r2SCAN meta-GGA run on Ir2Pt [I4/mmm] finished: states at the Fermi level per eV per atom of its element (Ir 5d) = 1.23, states at the Fermi level per eV per atom of its element (Pt 5d) = 0.87
r2SCAN meta-GGA run on CaPt2O6 (calcium platinum oxide) [P-31m] finished: states at the Fermi level per eV per atom of its element (Ca 3d) = 0.087, states at the Fermi level per eV per atom of its element (Pt 5d) = 1.05, states at the Fermi level per eV per atom of its element (O 2p) = 0.55
r2SCAN meta-GGA run on Gd4Cu2O (gadolinium copper oxide) [I4/mmm] finished: states at the Fermi level per eV per atom of its element (Gd 5d) = 1.15, states at the Fermi level per eV per atom of its element (Gd 4f) = 0.056, states at the Fermi level per eV per atom of its element (Cu 3d) = 0.080, states at the Fermi level per eV per atom of its element (O 2p) = 0.032
r2SCAN meta-GGA run on LuPt2B (lutetium platinum boride) [P6_222] finished: states at the Fermi level per eV per atom of its element (Lu 5d) = 0.38, states at the Fermi level per eV per atom of its element (Lu 4f) = 0.00, states at the Fermi level per eV per atom of its element (Pt 5d) = 0.075, states at the Fermi level per eV per atom of its element (B 2p) = 0.10
r2SCAN meta-GGA run on La2Ir2Si (lanthanum iridium silicide) [C2/c] finished: states at the Fermi level per eV per atom of its element (La 5d) = 0.69, states at the Fermi level per eV per atom of its element (La 4f) = 0.077, states at the Fermi level per eV per atom of its element (Ir 5d) = 0.31, states at the Fermi level per eV per atom of its element (Si 3p) = 0.37
r2SCAN meta-GGA run on MgMn4S6 [P-1] finished: states at the Fermi level per eV per atom of its element (Mn 3d) = 0.12, states at the Fermi level per eV per atom of its element (S 3p) = 0.12
r2SCAN meta-GGA run on Cu-Zn-Ga compound Cu5Zn7Ga [Imm2] finished: states at the Fermi level per eV per atom of its element (Cu 3d) = 0.051, states at the Fermi level per eV per atom of its element (Zn 3d) = 0.004, states at the Fermi level per eV per atom of its element (Ga 4s) = 0.039, states at the Fermi level per eV per atom of its element (Ga 4p) = 0.38
r2SCAN meta-GGA run on Au4InSn2Bi [I4/mmm] finished: states at the Fermi level per eV per atom of its element (Au 5d) = 0.079, states at the Fermi level per eV per atom of its element (In 5s) = 0.14, states at the Fermi level per eV per atom of its element (In 5p) = 0.37, states at the Fermi level per eV per atom of its element (Sn 5s) = 0.046, states at the Fermi level per eV per atom of its element (Sn 5p) = 0.60, states at the Fermi level per eV per atom of its element (Bi 6s) = 0.027
r2SCAN meta-GGA run on Hf-Ti-Au compound HfTiAu [P4/nmm] finished: states at the Fermi level per eV per atom of its element (Hf 5d) = 0.47, states at the Fermi level per eV per atom of its element (Ti 3d) = 0.75, states at the Fermi level per eV per atom of its element (Au 5d) = 0.045
r2SCAN meta-GGA run on Ba3LaNb2O9 (barium lanthanum niobium oxide) [P-3m1] finished: states at the Fermi level per eV per atom of its element (Ba 5d) = 0.11, states at the Fermi level per eV per atom of its element (La 5d) = 0.41, states at the Fermi level per eV per atom of its element (La 4f) = 0.042, states at the Fermi level per eV per atom of its element (Nb 4d) = 1.41, states at the Fermi level per eV per atom of its element (O 2p) = 0.043
r2SCAN meta-GGA run on Co-Ir compound CoIr3 [R-3m] finished: states at the Fermi level per eV per atom of its element (Co 3d) = 1.10, states at the Fermi level per eV per atom of its element (Ir 5d) = 0.77
r2SCAN meta-GGA run on Zr-Mn compound Zr2Mn [C2/m] finished: states at the Fermi level per eV per atom of its element (Zr 4d) = 0.92, states at the Fermi level per eV per atom of its element (Mn 3d) = 0.47
r²SCAN+rVV10 run on FeTc2O8 (iron technetium oxide) [C2/m] finished: states at the Fermi level per eV per atom of its element (Fe 3d) = 1.27, states at the Fermi level per eV per atom of its element (Tc 4d) = 0.30, states at the Fermi level per eV per atom of its element (O 2p) = 0.063
r2SCAN meta-GGA run on Sr-Au-Al compound Sr2AuAl7 [P-4m2] finished: states at the Fermi level per eV per atom of its element (Sr 4d) = 0.25, states at the Fermi level per eV per atom of its element (Au 5d) = 0.081, states at the Fermi level per eV per atom of its element (Al 3p) = 0.19
r²SCAN+rVV10 run on Cs2HgCl (cesium mercury chloride) [Cmcm] finished: states at the Fermi level per eV per atom of its element (Hg 5d) = 0.004, states at the Fermi level per eV per atom of its element (Cl 3p) = 0.015
r2SCAN meta-GGA run on Ni-Pd-Pt compound Ni2Pd6Pt [C2/m] finished: states at the Fermi level per eV per atom of its element (Ni 3d) = 0.79, states at the Fermi level per eV per atom of its element (Pd 4d) = 0.78, states at the Fermi level per eV per atom of its element (Pt 5d) = 1.12
r2SCAN meta-GGA run on La-Y-Al compound LaYAl6 [R3m] finished: states at the Fermi level per eV per atom of its element (La 5d) = 0.37, states at the Fermi level per eV per atom of its element (La 4f) = 0.085, states at the Fermi level per eV per atom of its element (Y 4d) = 0.47, states at the Fermi level per eV per atom of its element (Al 3p) = 0.22
r2SCAN meta-GGA run on Ta-Cr-Al compound Ta6Cr5Al [Immm] finished: states at the Fermi level per eV per atom of its element (Ta 5d) = 0.41, states at the Fermi level per eV per atom of its element (Cr 3d) = 1.02, states at the Fermi level per eV per atom of its element (Al 3p) = 0.31
r2SCAN meta-GGA run on La5Ir2 [C2/c] finished: states at the Fermi level per eV per atom of its element (La 5d) = 1.00, states at the Fermi level per eV per atom of its element (La 4f) = 0.10, states at the Fermi level per eV per atom of its element (Ir 5d) = 0.26
r2SCAN meta-GGA run on Ta-Cr-Mn compound TaCrMn [Imma] finished: states at the Fermi level per eV per atom of its element (Ta 5d) = 0.75, states at the Fermi level per eV per atom of its element (Cr 3d) = 1.17, states at the Fermi level per eV per atom of its element (Mn 3d) = 0.83
r2SCAN meta-GGA run on La2Ni12P7 (lanthanum nickel phosphide) [P-6] finished: states at the Fermi level per eV per atom of its element (La 5d) = 0.38, states at the Fermi level per eV per atom of its element (La 4f) = 0.050, states at the Fermi level per eV per atom of its element (Ni 3d) = 0.50, states at the Fermi level per eV per atom of its element (P 3p) = 0.26
r2SCAN meta-GGA run on Ni4Be3Si [R-3m] finished: states at the Fermi level per eV per atom of its element (Ni 3d) = 0.70, states at the Fermi level per eV per atom of its element (Si 3p) = 0.33
r2SCAN meta-GGA run on Ba-Pt-In compound BaPt2In2 [I4/mmm] finished: states at the Fermi level per eV per atom of its element (Ba 5d) = 0.46, states at the Fermi level per eV per atom of its element (Pt 5d) = 0.32, states at the Fermi level per eV per atom of its element (In 5s) = 0.094, states at the Fermi level per eV per atom of its element (In 5p) = 0.58
r2SCAN meta-GGA run on Ca-Pd-In compound Ca3Pd4In4 [Immm] finished: states at the Fermi level per eV per atom of its element (Ca 3d) = 0.28, states at the Fermi level per eV per atom of its element (Pd 4d) = 0.19, states at the Fermi level per eV per atom of its element (In 5s) = 0.076, states at the Fermi level per eV per atom of its element (In 5p) = 0.58
r2SCAN meta-GGA run on Sr-Mg-Zr-Pt compound SrMgZrPt2 [I-4m2] finished: states at the Fermi level per eV per atom of its element (Sr 4d) = 0.55, states at the Fermi level per eV per atom of its element (Zr 4d) = 1.42, states at the Fermi level per eV per atom of its element (Pt 5d) = 0.20
r2SCAN meta-GGA run on Ba-Au-Ga compound Ba2Au3Ga [Fmmm] finished: states at the Fermi level per eV per atom of its element (Ba 5d) = 0.65, states at the Fermi level per eV per atom of its element (Au 5d) = 0.081, states at the Fermi level per eV per atom of its element (Ga 4s) = 0.058, states at the Fermi level per eV per atom of its element (Ga 4p) = 1.47
r2SCAN meta-GGA run on Ag-In compound Ag5In [Cmmm] finished: states at the Fermi level per eV per atom of its element (Ag 4d) = 0.044, states at the Fermi level per eV per atom of its element (In 5s) = 0.11, states at the Fermi level per eV per atom of its element (In 5p) = 0.55
r2SCAN meta-GGA run on Eu6IO12 [R-3] finished: states at the Fermi level per eV per atom of its element (Eu 5d) = 0.037, states at the Fermi level per eV per atom of its element (Eu 4f) = 1.60, states at the Fermi level per eV per atom of its element (I 5p) = 0.014, states at the Fermi level per eV per atom of its element (O 2p) = 0.053
r2SCAN meta-GGA run on Nb-Fe-Ni compound Nb4FeNi [P4/mcc] finished: states at the Fermi level per eV per atom of its element (Nb 4d) = 0.89, states at the Fermi level per eV per atom of its element (Fe 3d) = 0.67, states at the Fermi level per eV per atom of its element (Ni 3d) = 0.32
r2SCAN meta-GGA run on Zr6PdN (zirconium palladium nitride) [P-1] finished: states at the Fermi level per eV per atom of its element (Zr 4d) = 0.94, states at the Fermi level per eV per atom of its element (Pd 4d) = 0.37, states at the Fermi level per eV per atom of its element (N 2p) = 0.059
r2SCAN meta-GGA run on Au7Sb3 (gold antimonide) [Immm] finished: states at the Fermi level per eV per atom of its element (Au 5d) = 0.12, states at the Fermi level per eV per atom of its element (Sb 5s) = 0.041, states at the Fermi level per eV per atom of its element (Sb 5p) = 0.59
r2SCAN meta-GGA run on La2Ni3ZnAs4 (lanthanum nickel zinc arsenide) [P-4m2] finished: states at the Fermi level per eV per atom of its element (La 5d) = 0.23, states at the Fermi level per eV per atom of its element (La 4f) = 0.11, states at the Fermi level per eV per atom of its element (Ni 3d) = 0.57, states at the Fermi level per eV per atom of its element (Zn 3d) = 0.011, states at the Fermi level per eV per atom of its element (As 4s) = 0.037, states at the Fermi level per eV per atom of its element (As 4p) = 0.28